formula  space group  system  method  remark  result
PdPo  #194  -  DFT (r2SCAN)  -  B0 97 GPa
monoclinic HfO2  #14  aluminum–aluminum complex (Al_Hf–Al_Hf)  hybrid DFT (HSE06)  the host may rearrange around Al_Hf–Al_Hf(+2); a lower state of Al_Hf–Al_Hf(+2) may be missing  metastable trap level Et − Ev (+2/+1) 1.01 eV; metastable trap depth Ec − Et (+2/+1) 4.67 eV
RaSr2OsO8  #10  -  r²SCAN shifted to the HSE06 gap  -  computed absorption onset energy minus bandgap 0.13 eV; energy at which direct absorption first reaches 10 per micrometre 1.62 eV; direct contribution to the absorption coefficient at 589 nm 7.8 per μm; photovoltaic efficiency limit of a 0.5 μm film from direct optical transitions 28.6 %
Fr2LiCeI6  Fm-3m  -  hybrid DFT (HSE06)  -  highest Ce on-site moment magnitude within atom-centered spheres 1.00 μ_B
YInSn  Cmcm  -  DFT (r2SCAN)  metallic, and in good metals electrons carry most of the heat  bulk/shear modulus ratio 1.75; vl 3.95 km/s; shear-wave speed cs 2.25 km/s; mean acoustic wave velocity 2.50 km/s; Debye temperature θD 251 K; κph,min 0.54 W/m-K
C14H22Cl4N2NiO10  #2  -  r²SCAN+rVV10  -  VBM offset between the two spin channels 0.22 eV; conduction band edge splitting ΔEc between spin channels 0.29 eV
LuO3  #63  -1% biaxial strain in the (001) plane  DFT (r2SCAN)  -  largest Lu–ligand distance in the first coordination shell 2.214 Å; out-of-plane strain normal to (001) 0.818 %
Be13Gd  #226  -  DFT (r2SCAN)  -  5d-projected electron count per Gd site in the occupied bands 2.1; barycentre of the filled part of the Gd 5d band referenced to the Fermi energy -2.50 eV; 4f-projected electron count per Gd site in the occupied bands 7.0; barycentre of the filled part of the Gd 4f band referenced to the Fermi energy -4.68 eV
half-Heusler lithium zinc phosphide (110)/cubic lead selenide (100)  -  -  r²SCAN+rVV10 with HSE06 band edges  -  band offset VBM(LiZnP) − VBM(PbSe) 0.203 eV; band offset CBM(LiZnP) − CBM(PbSe) 1.74 eV
BaLaMnTe4  P21/m  -  hybrid DFT (HSE06)  -  computed E_gap 0.76 eV
ScZrPt4Si2  Amm2  -  DFT (r2SCAN)  -  mean atomic volume 16.0 Å3/atom
Ni2Y4C5  #25  -  DFT (r2SCAN)  -  unscreened Drude plasma energy 2.52 eV; smallest principal Drude plasma energy ħω_p 0.91 eV; lowest plasmon energy ħω_pl 15.85 eV; total solar absorptance of an opaque surface 56 %; fraction of daylight transmitted by a 10-nm-thick film 34 %; hyperbolic bandwidth 0.24 eV